First-principles data

Fe6Co2PdPtNi6 (Fmm2)
functional: EAM (force field)
conventional cell volume (64 atoms): 741.6 Å³
volume per atom: 11.59 Å³